Formula & Space group & Theory & Result \\
\hline
YPt$_{2}$Zn & I4/mmm, No. 139 & r2SCAN+SOC & cell volume V (Z = 2) 139.2 Å³; volume per atom 17.39 Å³ \\
BaAgIn$_{2}$Ge & Imm2, No. 44 & HSE12s & cell volume V 265.0 Å³; number of atoms in the cell 10 \\
Mn$_{4}$BiB$_{3}$O$_{10}$ & Cm, No. 8 & PBE+U & cell volume V 419.0 Å³; number of formula units Z 2; volume per atom 11.64 Å³ \\
Cs$_{2}$K$_{2}$Ta$_{4}$S$_{11}$ & C2, No. 5 & r2SCAN & cell volume V (Z = 2) 1110 Å³ \\